First-principles data

Task: estimate the DFT-r2SCAN result for HoPaN2Se (#107).
Answer: Bader volume averaged over Ho sites 14.9 Å^3, Bader volume averaged over Pa sites 18.4 Å^3, Bader volume averaged over N sites 12.6 Å^3 and Bader volume averaged over Se sites 32.5 Å^3

Task: estimate the r²SCAN with HSE06 band edges result for an In interstitial (In_i) in Ra2In2O5 (#46) (remark: further charges may be stable).
Answer: trap level Et − Ev (+/3+) 1.51 eV

Task: estimate the DFT-r2SCAN result for BaCa2Ag (#123).
Answer: calculated VBM–CBM gap 0.00 eV

Q: What does DFT-r2SCAN give for FeNi7 (#225)?
A: The near-Fermi-level density of states (DOS, window half-width ≈ 0.2 eV) is 0.863 states/eV per atom, the spin polarization ratio near the Fermi energy is -72.10 % and the largest local magnetic moment (spin contribution) is 3.163 Bohr magnetons.

Task: estimate the r²SCAN+rVV10 result for the (001) surface of TlF (Pbcm) (ending in TlF over TlF).
Answer: surface formation energy 0.29 J m⁻²

Task: estimate the WC result for a neutral O interstitial (O_i) in SrRh2O6 (#162) (pure-element reservoirs, 27-atom supercell) (remark: doubtful: it includes the strain energy of another functional's geometry).
Answer: ΔEf 0.36 eV

Task: estimate the rev-vdW-DF2 result for neutral interstitial H (H_i) in Ca2Pd3Bi (#166) (24-atom supercell).
Answer: near-Fermi-level density of states (DOS, window half-width ≈ 0.4 eV) 0.440 states/eV per atom

Q: What does DFT-r2SCAN give for Fe3Co4Zn (#123)?
A: The E_form is -0.15 eV atom⁻¹.

Task: estimate the rVV10 result for SrMgSCl2 (#10).
Answer: E_form -2.16 eV atom⁻¹

Task: estimate the DFT-r2SCAN result for alpha-B2O3 (#152) (-3% axial strain in the [0001] direction).
Answer: mean transverse strain ε_trans 0.189 %

Task: estimate the r²SCAN with HSE06 band edges result for O vacancy in NaPr(SeO4)2 (P-1) (site 2i at 0.44 0.41 0.18, in equilibrium with the phases into which the crystal would decompose) (remark: further charges may be stable).
Answer: formation energy in the +1 charge state with the Fermi level at the valence band maximum -0.83 eV and formation energy in the 0 charge state with the Fermi level at the valence band maximum 0.55 eV

Task: estimate the DFT-r2SCAN result for CuGaSi2 (#156).
Answer: E_form -0.01 eV atom⁻¹

Task: estimate the r²SCAN with HSE06 band edges result for interstitial Mg in Mg2Pt3O8 (C2/m) (remark: further charges may be stable).
Answer: trap level Et − Ev (+/2+) 1.38 eV and trap depth Ec − Et (+/2+) 1.66 eV

Task: estimate the r²SCAN with HSE06 band edges result for a Sn-on-Zn antisite (Sn_Zn) in stannite Cu2ZnSnSe4 (remark: further charges may be stable).
Answer: number of unpaired electrons (q = +2) 0.00 and number of unpaired electrons (q = +1) 1

Q: What does DFT-HSE06 give for CsSrVF6 (#74)?
A: The calculated smallest valence-to-conduction band separation at the same k-point is 3.84 eV.

Task: estimate the DFT-r2SCAN result for Y2Cu4AlSi3 (P-4m2).
Answer: mean imaginary part of the interband dielectric function from 800 to 2500 nm 24